Calculated properties

crystal, symmetry, method, remark, result
sodium tin trifluoride (NaSnF3), R3m, r2SCAN, -, total magnetic moment per formula unit 0.00 μB
MnAuHg, Amm2, r2SCAN, -, net magnetic moment 0.02 μB per formula unit
ThGeTe, Imm2, r²SCAN+rVV10, -, total magnetic moment 0.00 μB per formula unit
Sr4TaV3O12, Im-3m, r2SCAN, the magnetic order is undecided, total magnetic moment 0.00 μB/formula unit
CsHf8Cu4Si8P4Se4Br, Cmmm, r²SCAN+rVV10, -, total magnetic moment per formula unit 0.00 μB
Ge2SeS3, Pc, r2SCAN, -, total spin moment 0.00 μB per formula unit
ScPd2Sb, Fm-3m, r²SCAN+rVV10, -, magnetic moment per formula unit 0.00 μB
FeCoPtAu5, Pmm2, PBEsol, another spin order may be lower, total spin moment 5.14 μB per formula unit
BaZrS3, I4/mcm, r²SCAN+rVV10, -, total spin moment per formula unit 0.00 μB
TbTlSe2, R-3m, TM, other calculations of this phase find no net moment, magnetic moment per formula unit 5.96 μB
yttrium(III) iodide (YI3), Cmcm, r²SCAN+rVV10, -, total magnetic moment 0.00 μB/formula unit
Bi2OSe2, P4/nmm, vdW-DF-cx, -, magnetic moment 0.00 μB per formula unit
CrTiTaO6, Cmm2, r²SCAN+U, -, total spin moment 0.00 μB per formula unit
Ca3MgFe2O9, P-3m1, PBEsol, -, magnetic moment per formula unit 0.00 μB
Hf2RuGa3, P63/mmc, r2SCAN, -, net magnetic moment 0.60 μB/formula unit
KLaCrO4, I4mm, HSEsol, another spin order may be lower, total spin moment 2.00 μB/formula unit
ZnGa2SiSb4, I-4, HSE06+D3, -, total magnetic moment per formula unit 0.00 μB
nickel(II) iodate (Ni(IO3)2), Pa-3, r²SCAN+U, -, total magnetic moment per formula unit 0.00 μB
Pt8Zn, I4/mmm, r2SCAN, -, magnetic moment per formula unit 0.00 μB
Pt3ZnB, Cmcm, r2SCAN, -, total magnetic moment per formula unit 0.00 μB
IrPSe, Pca21, HSE06+D3, -, magnetic moment 0.00 μB/formula unit
Sc2TiPtN, P4/mmm, r2SCAN, -, magnetic moment per formula unit 0.00 μB
TiVS2Se2, P-6m2, rVV10, another spin order may be lower, total spin moment 0.85 μB/formula unit
CsTl2LaO5, P4/mmm, r2SCAN, -, total spin moment 0.00 μB/formula unit